Within HISS, orthorhombic V<sub>3</sub>B<sub>4</sub> (space group Immm) is found to have an electronic density of states near the Fermi level (within about 0.2 eV) of 0.263 states/eV per atom.
Within GGA-PBEsol, monoclinic YHfFe<sub>2</sub>CGe<sub>2</sub> (space group Cm) (at 2.5 GPa) is found to have an electronic density of states near the Fermi level (within about 0.2 eV) of 0.502 states/eV per atom.